Simulation summary

Q: What does r2SCAN+rVV10 give for TeSe4 in Cc?
A: The layer step in vacuum level is 0.04 eV, the layer thickness between outermost nuclei is 3.80 Å, the layer spacing in the crystal is 6.56 Å and the shortest contact between layers is 3.30 Å.